DFT results

| compound | space group | functional | V/N [Å³ per atom] |
|---|---|---|---|
| BaCdLa2O5 | Immm, no. 71 | PBEsol | 17 |